DFT results

[r²SCAN+rVV10] film of I4/mcm W5Si3(100) on Ia-3 Sc2O3(100) (remark: this method failed a lab check: work of separation): work of interfacial separation = 2.04 J/m^2
[r²SCAN+rVV10] film of C2/m Ni3Sn4(20-1) on Pm-3m ScPt(111): work of interfacial separation = 2.49 J/m^2, shortest interatomic distance across the interface = 2.49 Å, work function difference (Ni3Sn4 minus ScPt) = 0.0685 eV
[r²SCAN+rVV10] P6/mmm YSi2(10-10) on Pmc21 InGaN2(100) [wurtzite (11-20)] (remark: this method failed a lab check: work of separation): work of interfacial separation = 2.33 J/m^2
[r²SCAN+rVV10] film of P21/c Ba3P14(011) on Pmn21 Cu2MgSiSe4(010): work of interfacial separation = 0.36 J/m^2, shortest interatomic distance across the interface = 2.20 Å, interface dipole = -0.29 eV
[r²SCAN+rVV10] film of Pm-3m SrTiO3(110) on C2/m MgV2O6(001): work of interfacial separation = 1.25 J/m^2, shortest interatomic distance across the interface = 1.76 Å, interface dipole = -0.42 eV
[r²SCAN+rVV10] film of Fd-3m LuIr2(100) on Pmc21 AlInN2(010) [wurtzite (10-10)] (remark: this method failed a lab check: work of separation): work of interfacial separation = 3.37 J/m^2
[r²SCAN+rVV10] film of R-3m Bi2Te3(0001) on P31c Si3N4(10-10): work of interfacial separation = 0.76 J/m^2, shortest interatomic distance across the interface = 2.16 Å, interface dipole = -0.12 eV
[r²SCAN+rVV10] RuAl(110) bonded to Hf-terminated SrHfO3(101) (orthorhombic perovskite type) (remark: this method failed a lab check: a work of adhesion's change between two substrates): work of separation (WoS) = 1.68 J/m^2, metal–substrate work of adhesion Wa (not exceeding 2σ_metal) = 1.68 J/m^2, contact angle (CA) = 112 °
[r²SCAN+rVV10] R32 Ni3Se2(10-11) on Pnma HfSi(110): work of interfacial separation = 2.17 J/m^2, shortest interatomic distance across the interface = 2.14 Å, work function difference (Ni3Se2 minus HfSi) = 0.57 eV
[r²SCAN+rVV10] film of Pnma Sb2S3(100) on R-3m NaHoS2(10-14): work of interfacial separation = 0.29 J/m^2, shortest interatomic distance across the interface = 2.89 Å, interface dipole = -0.09 eV
[r²SCAN+rVV10] Fm-3m NaI(100) on I-42d ZnSnSb2(100): work of interfacial separation = 0.190 J/m^2, shortest interatomic distance across the interface = 3.15 Å, interface dipole = -0.0774 eV
[r²SCAN+rVV10] P63/mmc Ti2AlC(0001) on P63mc BeO(10-10) (remark: this method failed a lab check: work of separation): work of interfacial separation = 1.73 J/m^2
[r²SCAN+rVV10] film of Fm-3m LiCl(100) on P63/mmc MoTe2(0001): work of interfacial separation = 0.23 J/m^2, shortest interatomic distance across the interface = 3.57 Å, interface dipole = 0.08 eV
[r²SCAN+rVV10] film of F-43m BeSe(110) on P4/nmm SnO(001): work of interfacial separation = 0.181 J/m^2, shortest interatomic distance across the interface = 3.91 Å, interface dipole = -0.0871 eV
[r²SCAN+rVV10] Zn(0001) bonded to Ta2C(0001) (anti-CdI2 type): work of separation (WoS) = 3.43 J/m^2, metal–substrate work of adhesion Wa (not exceeding 2σ_metal) = 1.15 J/m^2, contact angle (CA) = 0 °, interface distance d_int = 2.12 Å
[r²SCAN+rVV10] film of P4/nmm HfSiS(001) on I4/mmm NbGa3(001): work of interfacial separation = 0.77 J/m^2, shortest interatomic distance across the interface = 2.48 Å, work function difference (HfSiS minus NbGa3) = 0.29 eV
[r²SCAN+rVV10] film of Pm-3m Rb3AuO(110) on Fd-3m Si(110), fit 3: work of interfacial separation = 0.486 J/m^2, shortest interatomic distance across the interface = 3.47 Å
[r²SCAN+rVV10] P-3m1 Ta2C(0001) on I-42d ZnSnP2(101) (remark: this method failed a lab check: work of separation): work of interfacial separation = 3.45 J/m^2
[r²SCAN+rVV10] film of Pnma NiSi(001) on Pnma SrIn2O4(001) (remark: this method failed a lab check: work of separation): work of interfacial separation = 2.33 J/m^2
[r²SCAN+rVV10] film of Pm-3m ZrRu(100) on Pmn21 Cu2MgSiSe4(010) (remark: this method failed a lab check: work of separation): work of interfacial separation = 2.14 J/m^2
[r²SCAN+rVV10] Ni(111) bonded to ZnF2(110) (rutile type) (remark: this method failed a lab check: a work of adhesion's change between two substrates): work of separation (WoS) = 0.83 J/m^2, metal–substrate work of adhesion Wa (not exceeding 2σ_metal) = 0.83 J/m^2, contact angle (CA) = 132 °
[r²SCAN+rVV10] film of P63/mmc NbSe2(0001) on Fm-3m ZrC(100): work of interfacial separation = 0.852 J/m^2, shortest interatomic distance across the interface = 2.86 Å, work function difference (NbSe2 minus ZrC) = 1.55 eV
[r²SCAN+rVV10] film of P42/nmc ZrO2(101) on P3221 CaIr2P2(10-10): work of interfacial separation = 1.13 J/m^2, shortest interatomic distance across the interface = 2.08 Å, interface dipole = 0.34 eV
[r²SCAN+rVV10] film of Cmcm ScGe(010) on P3m1 CuScS2(11-20) (remark: this method failed a lab check: work of separation): work of interfacial separation = 1.28 J/m^2
[r²SCAN+rVV10] film of P42/mnm MgF2(101) on Fdd2 PtF4(110), fit 3: work of interfacial separation = 0.783 J/m^2, shortest interatomic distance across the interface = 1.95 Å, interface dipole = -0.917 eV
[r²SCAN+rVV10] film of Fd-3m YRh2(110) on Im-3m Li(110): work of interfacial separation = 2.31 J/m^2, shortest interatomic distance across the interface = 2.35 Å, work function difference (YRh2 minus Li) = 0.938 eV
[r²SCAN+rVV10] film of Pm-3m YAg(110) on P63/mmc InSe(0001) (remark: this method failed a lab check: work of separation): work of interfacial separation = 1.66 J/m^2
[r²SCAN+rVV10] NiAl(110) bonded to B-terminated HfB2(0001) (aluminium diboride type): work of separation (WoS) = 3.97 J/m^2, metal–substrate work of adhesion Wa (not exceeding 2σ_metal) = 3.97 J/m^2, contact angle (CA) = 10 °, interface distance d_int = 1.87 Å
[r²SCAN+rVV10] film of Pm-3m ThTe(100) on I4/mcm Nb5Si3(110): work of interfacial separation = 3.48 J/m^2, shortest interatomic distance across the interface = 2.81 Å, work function difference (ThTe minus Nb5Si3) = -0.429 eV
[r²SCAN+rVV10] F-43m BN(110) on P21/m V2O5(001): work of interfacial separation = 0.486 J/m^2, shortest interatomic distance across the interface = 1.53 Å, interface dipole = -0.345 eV
[r²SCAN+rVV10] film of Fm-3m SrF2(110) on R-3m SrCN2(01-12), fit 2: work of interfacial separation = 0.600 J/m^2, shortest interatomic distance across the interface = 2.61 Å, interface dipole = -0.929 eV
[r²SCAN+rVV10] C2/m TaTe2(20-1) on Im-3m W(110), fit 2: work of interfacial separation = 1.71 J/m^2, shortest interatomic distance across the interface = 2.76 Å, work function difference (TaTe2 minus W) = -0.00667 eV